## rock-salt terbium monotelluride
DFT-PBEsol results
volume of the conventional unit cell (Z = 4): 232.3 Å³